crystal & symmetry & functional & formation energy from the elements [eV/atom] \\
\hline
La$_{4}$GePSe$_{2}$ & P2/m, no. 10 & r2SCAN+rVV10 & -1.91 \\
NaC$_{3}$O$_{3}$N$_{3}$H$_{3}$Cl & P6$_{3}$/mmc, no. 194 & r²SCAN & -0.89 \\